cubic Ag3PtY4 (Im-3m, cubic)
functional: r2SCAN
r2SCAN square-wire resistivity ρ (w = 8 nm, T = 300 K): 31.6 μΩ-cm